{"formula": "SnIrO4", "sg": "Cmmm", "xc": "r2SCAN", "volume of the unit cell [Å³]": 137.6, "number of atoms in the cell": 12, "volume per atom [Å³]": 11.47}
{"formula": "CsK2P", "sg": "Fm-3m", "xc": "r2SCAN+rVV10", "volume of the unit cell [Å³]": 519.7, "number of atoms in the cell": 16}
{"formula": "SiGe", "sg": "Imm2", "xc": "GFN1-xTB (tight binding)", "volume of the unit cell [Å³]": 461.8, "number of formula units Z": 10, "volume per atom [Å³]": 23.09}
{"formula": "TiSe2", "sg": "Pca2_1", "xc": "HSE06", "volume of the unit cell [Å³]": 240.9, "number of formula units Z": 4}
{"formula": "Nb4CoIr3", "sg": "I4/mmm", "xc": "HSE06", "volume of the unit cell [Å³]": 243.8, "number of formula units Z": 2, "volume per atom [Å³]": 15.24}
{"formula": "Pb3Cd2SeTe4", "sg": "R-3m", "xc": "PBEsol", "volume of the unit cell (hexagonal axes) [Å³]": 892.1, "number of formula units Z": 3, "volume per atom [Å³]": 29.74}
{"formula": "BiCuSBr2", "sg": "Cmcm", "xc": "r2SCAN+rVV10", "volume of the unit cell [Å³]": 468.6, "number of formula units Z": 4}
{"formula": "2H-CuInO2", "sg": "P63/mmc", "xc": "PBE", "volume of the unit cell (8 atoms) [Å³]": 113.7, "volume per atom [Å³]": 14.21}
{"formula": "SrLiSF", "sg": "P4/nmm", "xc": "BEEF-vdW", "volume of the unit cell [Å³]": 145.2, "number of formula units Z": 2}
{"formula": "TiGeN2O", "sg": "Cc", "xc": "CAM-B3LYP+SOC", "volume of the unit cell (20 atoms) [Å³]": 306.5, "volume per atom [Å³]": 15.32}
{"formula": "CaSrZr2O6", "sg": "Amm2", "xc": "MACE-MPA-0 (machine-learned potential)", "volume of the unit cell (20 atoms) [Å³]": 297.1}
{"formula": "HgSc4As4S", "sg": "R3m", "xc": "HSE06", "volume of the unit cell (hexagonal axes) [Å³]": 839.3, "number of atoms in the cell": 30}